compound, symmetry, functional, result
ZnGa14GeN16, P-42m, r2SCANh, unit cell volume (32 atoms) 361.0 Å³
Rb2Cu2HfS4, C222, HSEsol, unit cell volume 426.6 Å³; number of formula units Z 2
Cs2AgAuTe2, P-6m2, PBEsol, unit-cell volume (6 atoms) 214.5 Å³; volume per atom 35.76 Å³
CaB2GeO6, R-3, MACE-MPA-0 (machine-learned potential), "unit cell volume (hexagonal axes, 30 atoms) 310.3 Å³"
BaCaZr2O6, Cmmm, r2SCAN, conventional cell volume 283.0 Å³; number of formula units Z 2; volume per atom 14.15 Å³
FeCoNi2, Pmma, PBEsol, unit cell volume (8 atoms) 84.54 Å³
Nb3CuAg, I4mm, HISS, unit cell volume 166.3 Å³; number of atoms in the cell 10; volume per atom 16.63 Å³
LuAl3O6, R3, PBE, volume of the unit cell (hexagonal axes) 296.6 Å³; number of formula units Z 3
CsTi6Ru8Os8Al8As2, P4/mmm, r2SCAN, unit cell volume 516.8 Å³; number of atoms in the cell 33
La8RhZn2, C2/m, r2SCAN, cell volume (22 atoms) 669.0 Å³
Fe5Co2MnNi2, P4/mmm, MACE-MPA-0 (machine-learned potential), conventional cell volume 116.5 Å³; number of atoms in the cell 10
FeAlH6, R-3, HSE03, "conventional cell volume (hexagonal axes, 24 atoms) 176.0 Å³"
Mo3Fe, Pm-3n, BEEF-vdW, conventional cell volume (Z = 2) 118.9 Å³
LaAcCoAlO6, P42/mmc, r2SCAN, unit cell volume 223.4 Å³; number of atoms in the cell 20
Ru2GeSi, Fm-3m, SevenNet-0 (machine-learned potential), unit cell volume (16 atoms) 215.4 Å³
Ga5Te6Cl3, Pm, r2SCAN+rVV10, unit cell volume 493.5 Å³; number of formula units Z 1
NaGe2, P-3m1, PBE, volume of the unit cell 73.19 Å³; number of formula units Z 1; volume per atom 24.40 Å³
TiO2(B), C2/m, Buckingham (force field), unit cell volume (Z = 8) 286.5 Å³
Cd4MgTe5, Imm2, PET-MAD-S 1.6 (machine-learned potential), unit cell volume 697.2 Å³; number of formula units Z 2; volume per atom 34.86 Å³
Au4SSe, Amm2, PBE, unit cell volume 307.2 Å³; number of formula units Z 2; volume per atom 25.60 Å³
NaI, I41/amd, r2SCAN+D4, cell volume 296.9 Å³; number of formula units Z 4
AgAl3, I4/mmm, LDA, unit cell volume 128.4 Å³; number of atoms in the cell 8
La6GaPb2, Amm2, HSE06, cell volume V 592.6 Å³; number of formula units Z 2
NiAgAl2, R3m, PBE, volume of the conventional unit cell (hexagonal axes) 181.3 Å³; number of formula units Z 3; volume per atom 15.10 Å³
Ga2Al2NP3, Cm, GFN1-xTB (tight binding), cell volume 618.3 Å³; number of atoms in the cell 32
Nb3MoS7Se, P3m1, LDA, volume of the unit cell 220.3 Å³; number of formula units Z 1
FeV2Se4, I41md, r2SCAN, conventional cell volume (28 atoms) 589.1 Å³
NaOH, Cmcm, r2SCAN, unit cell volume 114.5 Å³; number of atoms in the cell 12
wurtzite CdTe, -, optB88-vdW, volume of the unit cell 147.3 Å³; number of formula units Z 2; volume per atom 36.83 Å³
Cu5Be5Zn2, P4mm, r2SCAN, cell volume V 123.0 Å³; number of atoms in the cell 12; volume per atom 10.25 Å³
Al5P2As3, Cm, LDA, volume of the conventional unit cell 431.2 Å³; number of formula units Z 2; volume per atom 21.56 Å³
CsHg4As3, P4/mmm, r2SCAN, unit cell volume 228.0 Å³; number of atoms in the cell 8